First-principles data

- Nb1 Ni1 Rh1 (I4mm, #107): PET-OMat-S (machine-learned potential) unit cell volume 86.96 Å³, number of formula units Z 2
- Rb2TiClBr5 (I4mm): optB88-vdW unit cell volume 558.0 Å³, number of atoms in the cell 18
- Pt1 Sb1 Se1 (P2_13, #198): DFT (r2SCAN) unit cell volume (12 atoms) 260.9 Å³, volume per atom 21.74 Å³
- Cu3 Ir1 Pt2 (P4/mmm, #123): HISS unit cell volume (Z = 1) 79.97 Å³
- Fe1 O6 Sr2 W1 (P2_1, #4): r2SCAN+U unit cell volume (Z = 2) 259.8 Å³
- Ir5 Ti6 (Cmmm, #65): DFT (r2SCAN) unit cell volume 345.6 Å³, number of atoms in the cell 22
- Be3 Co1 O4 (I-42m, #121): PBEsol+U unit cell volume (16 atoms) 127.2 Å³
- Au1 In4 Ni7 (P-6m2, #187): DFT (r2SCAN) unit cell volume 174.0 Å³, number of atoms in the cell 12
- Cd1 Cl5 In1 Sr1 (C2/c, #15): r2SCAN+rVV10 unit cell volume (32 atoms) 1009 Å³
- Ge5 Pb3 Sc4 (Cm, #8): optPBE-vdW unit cell volume 526.0 Å³, number of formula units Z 2
- Cu1 O4 Pr2 (Cmce, #64): DFT (r2SCAN) unit cell volume 372.7 Å³, number of formula units Z 4
- Mo1 S2 Se2 Ti1 (P3m1, #156): PBE+D3(BJ) unit cell volume (Z = 1) 113.8 Å³